Q: What does r2SCAN+U give for neodymium dititanate (Fd-3m, #227)?
A: The cell volume V (Z = 8) is 1103 Å³.

Task: estimate the r2SCAN+D4 result for cubic CdO2 (Pa-3).
Answer: unit-cell volume 148.7 Å³ and number of formula units Z 4

Task: estimate the r2SCAN meta-GGA result for GaTi2GeTe2 (P-4m2, #115).
Answer: cell volume 129.1 Å³ and number of formula units Z 1

Q: What does r2SCAN meta-GGA give for Mn2PtGe (P4/mmm, #123)?
A: The cell volume V is 59.60 Å³, the number of atoms in the cell is 4 and the volume per atom is 14.90 Å³.